DFT results

Mg2NbVO6 (R3, #146)
functional: r2SCAN+U
elastic stiffness constant C11: 319 GPa
elastic stiffness constant C12: 137 GPa
elastic stiffness constant C13: 113 GPa
elastic stiffness constant C33: 296 GPa
elastic stiffness constant C44: 62.1 GPa
elastic stiffness constant C14: 8.8 GPa

FeNi9Pt2 (P4/mmm, #123)
functional: r²SCAN
elastic stiffness constant C11: 305 GPa
elastic stiffness constant C12: 179 GPa
elastic stiffness constant C13: 179 GPa
elastic stiffness constant C33: 299 GPa
elastic stiffness constant C44: 130 GPa
elastic stiffness constant C66: 134 GPa

La3AgIn12 (P4/mmm, #123)
functional: r²SCAN
elastic stiffness constant C11: 77.8 GPa
elastic stiffness constant C12: 43.4 GPa
elastic stiffness constant C13: 42.4 GPa
elastic stiffness constant C33: 70.3 GPa
elastic stiffness constant C44: 29.8 GPa
elastic stiffness constant C66: 28.0 GPa

Zr2TiNi4Sb4 (I-42m, #121)
functional: r²SCAN
elastic stiffness constant C11: 219 GPa
elastic stiffness constant C12: 70.1 GPa
elastic stiffness constant C13: 68.5 GPa
elastic stiffness constant C33: 220 GPa
elastic stiffness constant C44: 62.6 GPa
elastic stiffness constant C66: 69.4 GPa

MgGa2Te2Se2 (C2, #5)
functional: r2SCAN+rVV10 and r2SCAN
elastic stiffness constant C44: 29.7 GPa
elastic stiffness constant C55: 14.9 GPa
elastic stiffness constant C66: 27.7 GPa
elastic stiffness constant C15: -2.0 GPa
elastic stiffness constant C25: -0.4 GPa
elastic stiffness constant C35: 1.5 GPa

FePt2Cu (Pmmm)
functional: r²SCAN
elastic stiffness constant C44: 114 GPa
elastic stiffness constant C55: 64.5 GPa
elastic stiffness constant C66: 110 GPa

Sr3SiP4 (Pnma, #62)
functional: r²SCAN
elastic stiffness constant C44: 28.9 GPa
elastic stiffness constant C55: 22.1 GPa
elastic stiffness constant C66: 42.1 GPa

tetragonal PdO (P42/mmc)
functional: r²SCAN
elastic stiffness constant C11: 250 GPa
elastic stiffness constant C12: 95.6 GPa
elastic stiffness constant C13: 162 GPa
elastic stiffness constant C33: 355 GPa
elastic stiffness constant C44: 24.6 GPa
elastic stiffness constant C66: 17.5 GPa